Simulation summary

Tl2ThSe3 in C2/m, #12 by r2SCAN+rVV10 → electron band mass 0.76 mₑ
TiNbMoAl in F-43m by DFT (r2SCAN) → free-carrier plasma frequency 1.20 eV, r.m.s. Fermi speed 3.23 ×10⁵ m/s, figure of merit ρ0λ 122 ×10⁻¹⁶ Ω m²
NbW2Si6 in C222, #21 by DFT (r2SCAN) → elastic tensor component C44 159 GPa, elastic tensor component C55 164 GPa, elastic tensor component C66 171 GPa
Sc5Zn2Ga5 in Immm, #71 by DFT (r2SCAN) → absorptive part of the interband relative permittivity at 3 eV 14, absorptive part of the interband relative permittivity at 5 eV 10
I-43d Bi4Ge3O12(100) on P4/nmm SnO(001) by r2SCAN+rVV10 → minimum interfacial distance 2.09 Å
BiAsS3 in Pnma, #62 by HISS (remark: doubtful) → harmonic mean of the directional hole effective masses 0.829 mₑ
Co6PtNi in C2/m, #12, -2.4% uniaxial strain along [100] by DFT (r2SCAN) → total magnetic moment per atom 1.53 μB per atom
NiIr3Si2 in P-4m2 by DFT (r2SCAN) → resistivity × MFP, worst axis 9.28 ×10⁻¹⁶ Ω m²